Simulation summary

| Formula | Space group | System | Method | Remark | Result |
|---|---|---|---|---|---|
| wurtzite-stannite Cu2CdGeS4 | Pmn21 | N on S's site, site 2a at 0 0.7 0.35 | DD-RSH-CAM | further charges may be stable | charge-state transition level (0/−1) referenced to the VBM 1.38 eV; charge-state transition level (0/−1) under the CBM 0.85 eV |
| CuGePS | No. 160 | holes | HSE06 + SOC | - | Seebeck coefficient S at T = 900 K and doping concentration 1e+18 cm⁻³ -75 μV K⁻¹; Seebeck coefficient S at T = 900 K and doping concentration 1e+19 cm⁻³ 358 μV K⁻¹; Seebeck coefficient S at T = 900 K and doping concentration 1e+20 cm⁻³ 259 μV K⁻¹; Seebeck coefficient S at T = 900 K and doping concentration 1e+21 cm⁻³ 102 μV K⁻¹ |
| CrGaB2O6 | No. 148 | N_O, sublattice concentration 1/24 | DFT (r2SCAN) | - | unit-cell parameter a 4.593 angstrom; lattice parameter c 14.23 angstrom; average distance from the dopant site to its nearest neighbor 1.463 angstrom; ΔV/V (per-atom volumes) 0.146 % |
| iron vanadium silicide Fe2VSi | No. 225 | (100) facet, terminated by 2 Fe, with VSi beneath | DFT (r2SCAN) | - | vacuum work function 4.30 eV |
| Na3CoSc3O8 | R-3m | - | r2SCAN+U | - | average Na Bader charge 0.87 e; average Co Bader charge 1.64 e; average Sc Bader charge 2.06 e; average O Bader charge -1.30 e |
| Zn2InO2(PO4) | No. 15 | - | DFT (r2SCAN) | - | energy above the convex hull 36 meV per atom; E_coh 4.55 eV per atom; density 5.32 g/cc |
| lanthanum titanium antimonide La3TiSb5 | No. 193 | - | r2SCAN+rVV10 | - | lanthanum phonon band centre 102 cm⁻¹; titanium phonon band centre 186 cm⁻¹; antimony phonon band centre 109 cm⁻¹ |
| (201) GdYH2O2 surface | No. 129 | - | DFT (r2SCAN) | - | surface formation energy 0.78 J/m2 |
| NbAl31Bi16Sb16 | C2 | (30-1) surface | r2SCAN+rVV10 | - | surface formation energy 0.68 J/m2 |
| Sc8C3OS4 | No. 166 | - | DFT (r2SCAN) | - | C_abs/V of a small sphere in water (400–700 nm) 11 μm²/μm³; C_abs/V of a small sphere in water (700–1350 nm) 14 μm²/μm³ |
| (10-11) Bi2Sb2Te surface | No. 166 | - | r2SCAN+rVV10 | - | vacuum work function 4.07 eV |
| La-Ni-Ga-Al compound La2Ni4Ga3Al | No. 115 | - | DFT (r2SCAN) | - | unsigned quadrupole coupling constant (QCC) of Al 2.37 MHz; highest nuclear quadrupole resonance frequency of aluminum 0.710 MHz |
| 413 MAX phase AlTi4N3 | - | - | RPBE | - | E_f -1.32 eV per atom |
| Y2Se2S | No. 71 | - | r2SCAN+rVV10 | - | constant-volume specific heat capacity at 298 K 0.321 J/(g K) |
| CaPb3Br8 | R-3m | - | r2SCAN+rVV10 | - | E_f -1.33 eV per atom |
| cobalt platinum silicide CoPtSi4 | No. 166 | - | PET-OMat-S (machine-learned potential) | - | G_Hill 47.40 GPa; VRH Young's modulus 129.7 GPa; elastic constant C11 232.8 GPa; elastic constant C12 124.8 GPa; elastic constant C13 134.3 GPa; elastic constant C33 217.6 GPa |